Simulation summary

Q: What does DFT (r2SCAN) give for CoO2 in I-42d?
A: The largest site-resolved magnetic moment is 2.60 Bohr magnetons, the μ_0M_s is 0.00 T and the energy of the lowest non-ferromagnetic order relative to the ferromagnetic state is -549 meV per magnetic atom.